r2SCAN meta-GGA run on Sc6Ru3Au2 in Immm finished: cell volume (22 atoms) = 406.4 Å³